Simulation summary

## Y₄PtTe₂S (P2/m)
r2SCAN+rVV10 results
ε_2^inter(3 eV): 7.0
ε_2^inter(5 eV): 9.1

## RhZn5 (Immm)
r2SCAN results
ε_2^inter(0.5 eV): 16
ε_2^inter(0.75 eV): 26
ε_2^inter(1 eV): 35
ε_2^inter(1.25 eV): 19
ε_2^inter(1.5 eV): 15
ε_2^inter(2 eV): 16

## Y₆Bi₃As₂Te (C2/m)
r2SCAN+rVV10 results
ε_2^inter(3 eV): 13
ε_2^inter(5 eV): 10

## Ba2BiCu2S5 (C2/m)
r2SCAN results
ε_2^inter(3 eV): 1.7
ε_2^inter(5 eV): 11

## LaPd6In6 (Immm)
r2SCAN results
ε_2^inter(3 eV): 9.6
ε_2^inter(5 eV): 6.2

## Sc3Pt4Si4 (Immm)
r2SCAN results
ε_2^inter(0.5 eV): 18
ε_2^inter(0.75 eV): 14
ε_2^inter(1 eV): 9.1
ε_2^inter(1.25 eV): 11
ε_2^inter(1.5 eV): 17
ε_2^inter(2 eV): 21

## Ti₃Co₂ (P4/mmm)
r2SCAN results
ε_2^inter(3 eV): 25
ε_2^inter(5 eV): 8.1

## TiFe₂Pt (P4/mmm)
r2SCAN results
ε_2^inter(3 eV): 20
ε_2^inter(5 eV): 6.8